With PBEsol, we obtain for MgZrBi (space group P4/nmm) a volume of the unit cell of 143.2 Å³ and a number of atoms in the cell of 6.
Calculations on LuGaSiO5 (space group Pbam) with r²SCAN yield a unit-cell volume of 325.4 Å³ and a number of formula units Z of 4.
With revPBE, we obtain for CaMg2 (space group P63/mmc) a volume of the unit cell (Z = 4) of 347.9 Å³.
With r2SCAN+rVV10, we obtain for rhombohedral Cs2K4SbP (space group R-3m) a unit cell volume (hexagonal axes) of 859.7 Å³, a number of formula units Z of 3 and a volume per atom of 35.82 Å³.
Calculations on monoclinic Ag2Ni3Sn2 (space group C2/m) with PBE yield a unit cell volume of 246.9 Å³, a number of formula units Z of 2 and a volume per atom of 17.64 Å³.
With PBEsol, we obtain for HfCuSi2 (space group P4/nmm) a conventional cell volume (Z = 2) of 118.3 Å³.
With r²SCAN, we obtain for cubic Ba2FePbO6 (space group Fm-3m) (remark: not the ground state) a unit cell volume (40 atoms) of 556.0 Å³.
Calculations on delafossite LaCuO2 with r2SCAN+rVV10 yield a conventional cell volume (hexagonal axes, Z = 3) of 215.0 Å³.